DFT results

| crystal | space group | system | functional | remark | Seebeck coefficient at 900 K (doping 1e+18 per cm³) [μV/K] | Seebeck coefficient at 900 K (doping 1e+19 per cm³) [μV/K] | Seebeck coefficient at 900 K (doping 1e+20 per cm³) [μV/K] | Seebeck coefficient at 900 K (doping 1e+21 per cm³) [μV/K] |
|---|---|---|---|---|---|---|---|---|
| BiBaSe₂F | P4/nmm | hole carriers | r²SCAN + SOC | The undoped crystal's own electrons and holes change the coefficient by 10 μV/K or more up to 10¹⁹ per cm³ at 600 K and up to 10²⁰ at 900 K, and the second set's often at heavier doping and lower temperature too. Those values, of which some even have their sign reversed, hang on the gap, and on giving electrons and holes the same relaxation time. r2SCAN usually makes a gap too narrow. HSE06 gives these bands a gap of 0.54 eV | -232 | -209 | 149 | 165 |